First-principles data

[SCAN+rVV10] EuC2(100) surface (I4/mmm), 3.8 Å thick: magnetic moment per atom = 2.33 μB/atom
[r2SCAN] VMnIrAl (F-43m): magnetic moment per atom = 0.00 μB/atom
[r2SCAN] Rb5CdF8 (I-4): magnetic moment per atom = 0.07 μB/atom
[r2SCAN+SOC] PtFe2 (Fm-3m): magnetic moment per atom = 2.35 μB/atom